At the r²SCAN+U level, Ta2Mn4O9 [P-3c1, trigonal] shows a unit-cell volume (Z = 2) of 352.2 Å³.
According to DFT (r2SCAN), α-Ti [P63/mmc] has a unit-cell volume (2 atoms) of 34.61 Å³.